Calculated properties

Task: estimate the PBE+U result for orthorhombic Li2Eu2Sn (Fdd2).
Answer: volume of the conventional unit cell (40 atoms) 1148 Å³ and volume per atom 28.69 Å³